Simulation summary

- SrCu<sub>4</sub>As<sub>3</sub> (strontium copper arsenide) (P4/mmm, #123): DFT-r2SCAN theoretical energy gap 0.00 eV